Calculated properties

DFT-r2SCAN predicts that Ta3Ru5 [Pbam] has a free-carrier plasma frequency of 3.32 eV, an rms Fermi velocity ⟨v_F²⟩^(1/2) of 4.51 ×10⁵ m/s, an electrical resistivity times electron MFP of 21.5 ×10⁻¹⁶ Ω m², a lowest plasma frequency ω_p of 2.59 eV, an ω_p,max of 3.72 eV and a best-axis ρλ of 17.3 ×10⁻¹⁶ Ω m².

r2SCAN+rVV10 gives EuTh4As5 [C2/m, monoclinic] an orbital-resolved DOS at E_F for Eu 5d (eV⁻¹ per Eu atom) of 0.27, an orbital-resolved DOS at E_F for Eu 4f (eV⁻¹ per Eu atom) of 0.66, an orbital-resolved DOS at E_F for Th 6d (eV⁻¹ per Th atom) of 0.59, an orbital-resolved DOS at E_F for Th 5f (eV⁻¹ per Th atom) of 0.29, an orbital-resolved DOS at E_F for As 4s (eV⁻¹ per As atom) of 0.003 and an orbital-resolved DOS at E_F for As 4p (eV⁻¹ per As atom) of 0.087.

DFT-r2SCAN predicts that Sr3Cu4Al4 [I-43m, cubic] has a first-neighbor distance r(Cu–Al) of 2.47 Å and a first-neighbor distance r(Sr–Cu) of 3.20 Å.

r2SCAN+rVV10 gives SnPbGe2 [Pmc2_1, orthorhombic] ((001)-plane biaxial strain: +1.6%) a mean atomic volume of 30.6 Å^3/atom.